DFT results

Calculations on tetragonal K4TeO5 [I4] with r2SCAN meta-GGA yield a unit cell volume of 357.2 Å³ and a number of atoms in the cell of 20.

Calculations on CrMoO3 [R-3c] with DFT (PBEsol) (remark: doubtful) yield a conventional cell volume (hexagonal axes) of 327.3 Å³ and a number of formula units Z of 6.

Calculations on monoclinic CdGeI4 [Pm] with DFT-LDA yield a conventional cell volume of 597.6 Å³ and a number of atoms in the cell of 18.

Calculations on monoclinic Cs4IrO4 [C2/m] with DFT (PBEsol) yield a unit cell volume (18 atoms) of 431.4 Å³ and a volume per atom of 23.97 Å³.

With PET-MAD-S 1.6 (machine-learned potential), we obtain for La2Ag3Pd3Al4 [Amm2] a unit-cell volume of 459.5 Å³ and a number of formula units Z of 2.

With DFT (PBEsol), we obtain for CdCu3S3Se [Pmm2] a conventional cell volume (8 atoms) of 155.2 Å³ and a volume per atom of 19.40 Å³.

With r2SCAN meta-GGA, we obtain for BaPdSi3 [I4mm] a unit-cell volume of 199.5 Å³ and a number of atoms in the cell of 10.

Calculations on GaPb3 [Fm-3m] with DFT (PBEsol) yield a cell volume V (Z = 4) of 439.9 Å³ and a volume per atom of 27.49 Å³.

Calculations on monoclinic GaAlAs2Sb4 [Cm] with SevenNet-0 (machine-learned potential) yield a cell volume V (16 atoms) of 404.0 Å³ and a volume per atom of 25.25 Å³.

With r2SCAN meta-GGA, we obtain for CrRh2 [I4/mmm] a conventional cell volume of 77.96 Å³ and a number of atoms in the cell of 6.

Calculations on tetragonal RuRh3Pt4 [P4/mmm] with r2SCAN meta-GGA yield a unit cell volume (8 atoms) of 118.0 Å³ and a volume per atom of 14.75 Å³.

With DFT (PBEsol), we obtain for trigonal Hg4SiGe3Te4 [P3m1] a cell volume of 304.2 Å³ and a number of formula units Z of 1.

Calculations on monoclinic Mg2CdZnO4 [Pm] with r2SCAN meta-GGA yield a unit cell volume (8 atoms) of 103.2 Å³.

With rev-vdW-DF2, we obtain for monoclinic Mo2TiSe6 [C2/m] a conventional cell volume of 380.2 Å³ and a number of atoms in the cell of 18.

With r2SCAN meta-GGA, we obtain for rhombohedral RbHoO2 [R-3m] a conventional cell volume (hexagonal axes) of 201.6 Å³, a number of formula units Z of 3 and a volume per atom of 16.80 Å³.

With DFT (PBEsol), we obtain for tetragonal ThS2 [P4/nmm] a volume of the unit cell of 132.2 Å³ and a number of formula units Z of 2.

Calculations on tetragonal ScTiSi [P4/nmm] with r2SCAN meta-GGA yield a unit cell volume of 109.0 Å³ and a number of formula units Z of 2.

Calculations on Fe3GaAlB3 [Cmcm] with r2SCAN meta-GGA yield a unit cell volume (32 atoms) of 313.3 Å³ and a volume per atom of 9.790 Å³.

Calculations on monoclinic Zn5SnS6 [C2/m] with r2SCAN+rVV10 yield a conventional cell volume of 983.5 Å³ and a number of formula units Z of 4.

With HSE06+D3, we obtain for orthorhombic WMoSSe3 [Pmc21] a unit cell volume of 235.4 Å³, a number of atoms in the cell of 12 and a volume per atom of 19.62 Å³.

With r2SCAN meta-GGA, we obtain for trigonal InScO3 [P3m1] a unit-cell volume of 58.75 Å³ and a number of atoms in the cell of 5.

With DFT (PBE), we obtain for cubic Hf4Co7Ge6 [Im-3m] a unit cell volume (34 atoms) of 481.7 Å³.

Calculations on tetragonal MnO [P42/mmc] with OFR2 (remark: not the ground state) yield a unit cell volume of 44.34 Å³ and a number of atoms in the cell of 4.

Calculations on orthorhombic Ag2SiSTe2 [Cmc21] with r2SCAN meta-GGA yield a unit cell volume of 644.9 Å³ and a number of formula units Z of 4.

Calculations on TiMoN2O2 [C2/m] with PET-OMat-S (machine-learned potential) yield a unit cell volume of 308.0 Å³ and a number of formula units Z of 4.

With PET-OMat-S (machine-learned potential), we obtain for orthorhombic Pb3SSe2 [Immm] a conventional cell volume of 348.5 Å³ and a number of atoms in the cell of 12.

Calculations on tetragonal ZrCu4Zn8 [I4/mmm] with r2SCAN meta-GGA yield a cell volume V (Z = 2) of 356.5 Å³ and a volume per atom of 13.71 Å³.

With DFT (PBEsol), we obtain for orthorhombic CsCaI3 a cell volume (Z = 4) of 849.1 Å³ and a volume per atom of 42.46 Å³.

Calculations on monoclinic Ca3Se2S [Pm] with DFT (PBEsol) yield a unit-cell volume (Z = 2) of 338.4 Å³.

Calculations on Ag3NOF10 [P1] with r2SCAN+rVV10 yield a cell volume (Z = 1) of 199.5 Å³.

Calculations on rhombohedral Tl2CaO2 [R-3m] with r2SCAN+rVV10 yield a conventional cell volume (hexagonal axes, 15 atoms) of 283.6 Å³.

With r2SCAN+D3(BJ), we obtain for orthorhombic Sc3InO4Cl2Br2 [Fmm2] a cell volume V (Z = 4) of 941.0 Å³ and a volume per atom of 19.60 Å³.